DFT results

Within HSE06 + SOC, Pb₂Te₃ (space group C2/c, No. 15) is found to have a undoped conductivity over relaxation time (third, 300 K) of 0.00047 ×10¹⁸ per Ω m s, a undoped conductivity over relaxation time (third, 600 K) of 0.10 ×10¹⁸ per Ω m s and a undoped conductivity over relaxation time (third, 900 K) of 0.78 ×10¹⁸ per Ω m s.
Ag₆HgF₁₂ (space group R3̄, No. 148) was studied in DFT-r2SCAN, where its nearest neighbours (Ag–F) equals 2.13 Å and its nearest neighbours (Hg–F) equals 2.26 Å.
Within r²SCAN+rVV10, Ca₂In₅Bi₅ (space group C2/m, No. 12) is found to have a formation energy of -0.25 eV/atom.
CaY₂Au₃In₃ (space group Amm2, No. 38) was studied in DFT-r2SCAN, where its wavelength (dip in reflectance) equals 490 nm and its reflectance (dip in reflectance) equals 48 %.
niobium pentoxide (100) on an aluminum nitride (112̄0) substrate was studied in r²SCAN+rVV10 with HSE06 band edges, where its valence offset (film less substrate) equals -0.775 eV and its conduction offset (film less substrate) equals -2.31 eV.
AgAl₅Se₈ (space group C2, No. 5) was studied in DFT-r2SCAN, where its field gradient Vzz (Ag) equals -1.49 ×10²¹ V/m² and its field gradient's asymmetry (Ag) equals 0.68.
Be₂SeS (space group R3m, No. 160) was studied in derived from diffusion Monte Carlo on cohesion (with LDA's fixed nodes) and from the RPA on formation and cohesion (on r²SCAN's orbitals), where its shortfall of the RPA's cohesive energy equals 0.11 eV per atom.
Electron carriers in Ba₂AlH₇ (space group C2/c, No. 15) was studied in r²SCAN + SOC, where its Seebeck coefficient at 300 K (doping 1e+18 per cm³) equals -608 μV/K, its Seebeck coefficient at 300 K (doping 1e+19 per cm³) equals -410 μV/K, its Seebeck coefficient at 300 K (doping 1e+20 per cm³) equals -218 μV/K and its Seebeck coefficient at 300 K (doping 1e+21 per cm³) equals -63 μV/K.
ZnInGaSe₃Te (space group P1, No. 1) was studied in DFT-r2SCAN, where its lowest optical phonon at the zone centre (negative if imaginary) equals 64.53 cm⁻¹, its mean electronic relative permittivity equals 7.164 and its long-wavelength refractive index (mean over directions) equals 2.677.
LaPdCrO6 (space group P-31c) was studied in r²SCAN + SOC, where its orbital moments (spins along c, Pd) equals -0.003 μB, its orbital moments (spins along c, Cr) equals -0.016 μB, its orbital moments (spins along [1 −1 0], Pd) equals 0.003 μB and its orbital moments (spins along [1 −1 0], Cr) equals -0.036 μB.
Within DFT-r2SCAN, Cd₂Zn₄SOTe₄ (space group C2, No. 5) is found to have a volume of 25.4 Å³/atom.
Within r²SCAN+rVV10, YbGeI₄ (space group C2/m, No. 12) is found to have a volume of 37.4 Å³/atom.